Simulation summary

DFT (r2SCAN) gives Cu in dilute solid solution in Mn2TiV (space group #123) (remark: it replaces Ti) a solution energy at the solubility limit of 0.60 eV, a change in volume on solute incorporation of 6.1 Å³ per solute atom and an impurity magnetic moment of 0.1 Bohr magnetons.
DFT (r2SCAN) gives Sn in dilute solid solution in CsCl-type AlSc (remark: it replaces Al) a solution energy at the solubility limit of 1.05 eV and a change in volume on solute incorporation of 7.4 Å³ per solute atom.
DFT (r2SCAN) predicts that a dilute Bi solute in ZrCoGa (space group P-62m) (remark: it replaces Ga) has a solution energy at the solubility limit of 0.78 eV and a change in volume on solute incorporation of 10.6 Å³ per solute atom.
DFT (r2SCAN) predicts that P in dilute solid solution in CuNb4Si (space group #124) (remark: it replaces Cu) has a solution energy at the solubility limit of -0.59 eV and a change in volume on solute incorporation of -1.1 Å³ per solute atom.